DFT results

Hf2Te (space group C2/m)
functional: r²SCAN
conventional cell volume (Z = 20): 1580 Å³

BaLaBiNiO6 (space group I-4)
functional: r2SCAN+U
conventional cell volume: 275.2 Å³
number of formula units Z: 2

CrV3C2N2 (space group P-6m2)
functional: MACE-MPA-0 (machine-learned potential)
conventional cell volume (Z = 1): 72.45 Å³

copper germanium sulfide (space group Imm2)
functional: GGA-PBEsol
conventional cell volume: 215.4 Å³
number of formula units Z: 2

Cs2CaHfO4 (space group P21/m)
functional: r²SCAN
conventional cell volume: 346.9 Å³
number of atoms in the cell: 16

Lu2SbO2 (space group I4/mmm)
functional: SevenNet-0 (machine-learned potential)
conventional cell volume: 187.3 Å³
number of formula units Z: 2

Ba3In2As2P2 (space group Cm)
functional: r²SCAN
conventional cell volume: 558.3 Å³
number of formula units Z: 2

RuSeTe (space group Pmn21)
functional: GGA-PBE
conventional cell volume (Z = 2): 126.2 Å³

AuGaSe2 (space group P3m1)
functional: PET-OMAD-S (machine-learned potential)
conventional cell volume (Z = 1): 99.63 Å³

SrCaAg4Ge2S8 (space group P222)
functional: HSE06
conventional cell volume (16 atoms): 358.9 Å³

GeSi2O6 (space group C2)
functional: GGA-PBE
conventional cell volume: 245.3 Å³
number of formula units Z: 2

V4Nb2MoWTe16 (space group Amm2)
functional: r2SCAN+rVV10
conventional cell volume: 1260 Å³
number of formula units Z: 2

YBiB15C11N15H26Te3 (space group P1)
functional: r2SCAN+rVV10
conventional cell volume (Z = 1): 735.8 Å³
volume per atom: 10.22 Å³

Tl3Tb2HoS6 (space group C2/m)
functional: r2SCAN+rVV10
conventional cell volume: 617.5 Å³
number of formula units Z: 2

CsYBiH (space group P3m1)
functional: PET-MAD-S 1.6 (machine-learned potential)
conventional cell volume (4 atoms): 153.0 Å³
volume per atom: 38.26 Å³

MgHgZnS3 (space group Imm2)
functional: PET-OMAD-S (machine-learned potential)
conventional cell volume (Z = 2): 266.5 Å³
volume per atom: 22.21 Å³

hcp Hf (space group P63/mmc)
functional: LDA
conventional cell volume (2 atoms): 41.64 Å³

PtMoSe4 (space group P3m1)
functional: rev-vdW-DF2
conventional cell volume: 128.7 Å³
number of atoms in the cell: 6

YMg15 (space group P3m1)
functional: r²SCAN
conventional cell volume (Z = 4): 1500 Å³

Mg3NbO5 (space group I4mm)
functional: r²SCAN
conventional cell volume: 232.2 Å³
number of formula units Z: 2

stibnite antimony(III) sulfide (space group Pnma)
functional: r2SCAN+D3(BJ)
conventional cell volume (20 atoms): 489.5 Å³
volume per atom: 24.47 Å³

rhombohedral BiFeO3 (space group R3c)
functional: vdW-DF2
conventional cell volume (hexagonal axes, Z = 6): 409.2 Å³

Li3CoO4 (space group Cmmm)
functional: HISS
remark: not the ground state
conventional cell volume (16 atoms): 125.5 Å³
volume per atom: 7.846 Å³

WMo3N4 (space group Fmm2)
functional: MACE-MPA-0 (machine-learned potential)
conventional cell volume: 635.7 Å³
number of formula units Z: 8

wurtzite boron arsenide
functional: GGA-PBEsol
conventional cell volume (4 atoms): 54.45 Å³

nickel monosulfide (space group P42/m)
functional: r²SCAN
conventional cell volume (Z = 8): 230.9 Å³
volume per atom: 14.43 Å³

Ge7Sn (space group P3m1)
functional: GFN1-xTB (tight binding)
conventional cell volume: 201.8 Å³
number of atoms in the cell: 8

YCo4B4 (space group P42/nmc)
functional: GGA-PBE
conventional cell volume: 174.8 Å³
number of atoms in the cell: 18

Pt2TiSiS6 (space group P2/m)
functional: r2SCAN+rVV10
conventional cell volume: 888.0 Å³
number of formula units Z: 4
volume per atom: 22.20 Å³

Zr2Se (space group Cmcm)
functional: HSE06
conventional cell volume (Z = 4): 259.3 Å³
volume per atom: 21.61 Å³

CuCd3Br8 (space group C2/m)
functional: r2SCAN+rVV10
conventional cell volume (24 atoms): 667.2 Å³

As4S3Te3 (space group Cm)
functional: r2SCAN+rVV10
conventional cell volume: 506.6 Å³
number of formula units Z: 2